Calculated properties

Formula & Space group & Method & Remark & ΔE (vs. P$\bar{6}$2m phase) [meV per atom] \\
\hline
PdYMg & P6$_{3}$/mmc & SCAN & doubtful: it includes the strain energy of another functional's geometry & 113.7 \\